## BaAu4As2 (R-3m)
DFT (PBE) results
cell volume V (hexagonal axes): 477.8 Å³
number of formula units Z: 3